Computed values

According to HSE06, H_O in amorphous hafnium-oxygen (33.3 at.% Hf and 66.7 at.% O) (averaged over sites) (remark: this method missed its lab check; a learned potential made the glass) has a vertical transition level (0 → +1) relative to the valence band maximum of 3.68 eV and a vertical charge transition level below the CBM, charge 0 to +1 of 1.94 eV.
According to r²SCAN+rVV10, LaPtBi (No. 186) has a V/N of 26.1 Å^3/atom.
At the r²SCAN-L level, AgCuAsO4 (No. 82) ([100], [001] shear strain component = +4.5%) shows a magnetic moment per atom of 0.14 μB per atom.
According to r²SCAN+rVV10, BaDy2S4 (No. 62) has a square root of the per-axis mean-square displacement (MSD) of Ba at 0 K of 0.038 Å, a square root of the per-axis mean-square displacement (MSD) of Dy at 0 K of 0.034 Å and a square root of the per-axis mean-square displacement (MSD) of S at 0 K of 0.051 Å.
According to r²SCAN+rVV10, RhSeF (No. 12) has a mean phonon frequency ⟨ω⟩ for Rh atoms of 202 cm^-1, a mean phonon frequency ⟨ω⟩ for Se atoms of 198 cm^-1 and a mean phonon frequency ⟨ω⟩ for F atoms of 271 cm^-1.
According to r2SCAN, CsLiTiS3 (No. 63) has a minimum titanium–sulfur bond distance d_min of 2.18 Å, a minimum lithium–sulfur bond distance d_min of 2.50 Å and a minimum cesium–sulfur bond distance d_min of 3.39 Å.
At the r²SCAN+U+rVV10 level, CdMn2Cl6 (No. 162) shows a minimum manganese–chlorine bond distance d_min of 2.55 Å and a minimum cadmium–chlorine bond distance d_min of 2.63 Å.
According to HSE06 + spin-orbit coupling, negative charge carriers (e⁻) in ZnO (No. 156) has a thermopower S with 1e+18 carriers/cm³ at 900 K of -460 μV/K and a thermopower S with 1e+19 carriers/cm³ at 900 K of -267 μV/K.
At the r²SCAN+rVV10 shifted to the HSE06 gap level, C13H10CrO5 (No. 2) shows an energy at which direct absorption first reaches 1 per micrometre of 3.21 eV, a calculated absorption edge offset above E_g of 0.02 eV, an energy at which direct absorption first reaches 10 per micrometre of 3.42 eV, an absorption coefficient at 589 nm from direct transitions of 0.00 per μm and an ideal solar conversion efficiency of a 0.5 micron thick PV cell without phonon-assisted absorption of 2.6 %.
At the r²SCAN+rVV10 level, C32H28CuN4O8 (No. 2) shows an effective mass of electrons of 4.80 m_0.
At the LDA level, In4NPSbAs (No. 82) shows a V/N of 24.4 Å^3/atom.
According to r²SCAN+U, Bi2CoTiO6 (No. 14) has a largest sphere-integrated spin magnetic moment of 2.62 μ_B and an energy change from the most favourable altermagnetic order to the most favourable competing order of -2.9 meV per magnetic atom.